Computed values

Within DFT (PBEsol), Sr2Bi2S7 (Imma) is found to have a cell volume (Z = 4) of 1144 Å³.

cesium arsenide (P6₃cm) was studied in r2SCAN meta-GGA, where its unit cell volume equals 1160 Å³ and its number of atoms in the cell equals 24.

La₄Zn₄Al₃In (Pm) was studied in PET-OMat-S (machine-learned potential), where its volume of the unit cell equals 286.8 Å³, its number of formula units Z equals 1 and its volume per atom equals 23.90 Å³.

Within DFT (PBE), NbVN₂ (P4/mmm) is found to have a cell volume V of 40.20 Å³ and a number of atoms in the cell of 4.

SrEuRu4Al6 (P6/mmm) was studied in DFT (PBEsol), where its cell volume V (Z = 1) equals 211.6 Å³.

La₄Sn₃ (I4̄3d) was studied in WC, where its cell volume equals 914.8 Å³, its number of formula units Z equals 4 and its volume per atom equals 32.67 Å³.

Within DFT (PBEsol), GaAlNAs (P3m1) is found to have a cell volume V of 64.13 Å³ and a number of atoms in the cell of 4.

schreibersite (triiron phosphide) was studied in r2SCAN meta-GGA, where its cell volume equals 364.2 Å³, its number of formula units Z equals 8 and its volume per atom equals 11.38 Å³.

ordered GaTe₀.₅S₀.₅ (P3̄m1) was studied in r²SCAN+D3(BJ), where its cell volume V equals 412.4 Å³, its number of atoms in the cell equals 16 and its volume per atom equals 25.77 Å³.

Within DFT-LDA, GeSiC2 (R3m) is found to have a conventional cell volume (hexagonal axes, 12 atoms) of 130.5 Å³.

NaNbO₂F₂ (P2₁) was studied in r²SCANh, where its volume of the conventional unit cell (Z = 2) equals 157.4 Å³.

Mg2CdZnS4 (R3m) was studied in DFT (PBEsol), where its unit-cell volume (hexagonal axes) equals 421.7 Å³ and its number of formula units Z equals 3.